Simulation summary

compound; space group; method; remark; result
thorium rhenium silicide (ThReSi); P4/nmm; DFT (PBE); -; "unit cell volume 125.8 Å³; number of atoms in the cell 6"
Ni2TlSb; Cmc21; DFT (PBE); -; "unit cell volume 556.5 Å³; number of atoms in the cell 32; volume per atom 17.39 Å³"
InN; F-43m; GFN1-xTB (tight binding); -; "unit cell volume (8 atoms) 139.3 Å³; volume per atom 17.41 Å³"
niobium vanadium silicide (Nb₂VSi₂); P4/mbm; DFT-LDA; -; unit cell volume (Z = 2) 145.3 Å³
silver copper fluoride (AgCuF₃); Pm-3m; r2SCAN meta-GGA; doubtful; unit cell volume (5 atoms) 61.25 Å³
Hf2ZrTiN4; Cm; PET-OMAD-S (machine-learned potential); -; unit cell volume (16 atoms) 176.0 Å³
MoIr; P4/mmm; SCAN; -; "unit cell volume 28.80 Å³; number of atoms in the cell 2; volume per atom 14.40 Å³"
NaSrAs; P-62m; rev-vdW-DF2; -; "unit cell volume 244.2 Å³; number of formula units Z 3"
ordered Sn₀.₅Ge₀.₅S₀.₅Se₀.₅; Pmmn; MS0; -; unit cell volume (8 atoms) 185.1 Å³
calcium yttrium magnesium telluride (Ca₃Y₃MgTe₈); R-3m; r2SCAN+rVV10; -; "unit cell volume (hexagonal axes) 1431 Å³; number of atoms in the cell 45"
Ta-Be compound Ta₂Be₁₇; R-3m; r2SCAN meta-GGA; -; unit cell volume (hexagonal axes, 57 atoms) 499.3 Å³
ErTlSeTe; R3m; MACE-MPA-0 (machine-learned potential); -; "unit cell volume (hexagonal axes) 383.8 Å³; number of formula units Z 3"